Computed values

Formula  Symmetry  Functional  Result
monoclinic ordered In0.25Al0.75P  Cm, monoclinic  PET-OMAD-S (machine-learned potential)  volume of the conventional unit cell (16 atoms) 345.2 Å³
TaS2  R-3m  rev-vdW-DF2  conventional cell volume (hexagonal axes, 18 atoms) 345.5 Å³
tetragonal calcium cobalt germanide (CaCo2Ge2)  I4/mmm, tetragonal  LAK  volume of the conventional unit cell 164.9 Å³; number of formula units Z 2
CaNi4Ge2  P42/mnm  DFT (r2SCAN)  cell volume 195.3 Å³; number of formula units Z 2; volume per atom 13.95 Å³
InGa3AsBi3  Amm2  BEEF-vdW  unit cell volume 536.4 Å³; number of formula units Z 2; volume per atom 33.53 Å³
orthorhombic TiGeO4  Pmn21, orthorhombic  SevenNet-0+D3(BJ) (machine-learned potential)  cell volume V 120.5 Å³; number of atoms in the cell 12
monoclinic LaTh3Co2C4H2  C2, monoclinic  DFT (r2SCAN)  unit cell volume (Z = 2) 360.5 Å³
monoclinic RbAgSb2S4  C2/c, monoclinic  r2SCAN+rVV10  cell volume 890.9 Å³; number of atoms in the cell 32
tetragonal scandium antimonide (Sc2Sb)  I4/mmm, tetragonal  DFT (r2SCAN)  conventional cell volume 281.3 Å³; number of atoms in the cell 12
orthorhombic barium calcium oxide (BaCa2O3)  Cmcm, orthorhombic  DFT (r2SCAN)  unit cell volume 416.9 Å³; number of formula units Z 4
CrVO4-type iron vanadate  -  hybrid DFT (HSE06)  volume of the conventional unit cell (24 atoms) 286.3 Å³; volume per atom 11.93 Å³
niobium iron antimonide half-Heusler  -  DFT (PBEsol)  unit cell volume 204.2 Å³; number of atoms in the cell 12; volume per atom 17.02 Å³